{"formula": "tetragonal O5P2", "sg": "P4_12_12", "xc": "hybrid DFT (HSE06)", "calculated VBM–CBM gap [eV]": 6.3, "measured": "O5P2 (amorphous): optical gap = 8.6 eV (UV absorption edge)"}
{"formula": "trigonal strontium zirconium titanium oxide Sr3ZrTi2O9", "sg": "P-3m1", "xc": "hybrid DFT (HSE06)", "calculated VBM–CBM gap [eV]": 3.7}
{"formula": "face-centered cubic Au", "case": "+3% uniaxial strain along [001], other dimensions held", "xc": "HISS", "calculated VBM–CBM gap [eV]": 0.0, "measured": "unstrained Au (Fm-3m): band gap = 0 eV (a metal, no gap)"}
{"formula": "MoI2", "sg": "Cmce", "xc": "hybrid DFT (HSE06)", "remark": "it relaxed far from the starting structure", "calculated VBM–CBM gap [eV]": 2.6}
{"formula": "hexagonal DyAgHg intermetallic", "sg": "P6_3/mmc", "xc": "DFT (r2SCAN)", "remark": "4f levels left out", "calculated VBM–CBM gap [eV]": 0.0}
{"formula": "monoclinic Fe2La2RuSi6Y", "sg": "C2/m", "xc": "SG4", "calculated VBM–CBM gap [eV]": 0.0}
{"formula": "TlInS2", "sg": "C2/c", "xc": "hybrid DFT (HSE06)", "calculated VBM–CBM gap [eV]": 2.1, "measured": "band gap = 2.2 eV (indirect)"}
{"formula": "SrCo2Si", "sg": "P63/mmc", "xc": "DFT (r2SCAN)", "calculated VBM–CBM gap [eV]": 0.0}